According to r2SCAN+rVV10, C10H10CdCl2N2S2 [C2/c] has a m_e* (11° from [001]) of 3.0 mₑ, an effective electron mass in the b direction of 3.5 mₑ and an electron effective mass at 11° from the normal to the bc plane of 8.4 mₑ.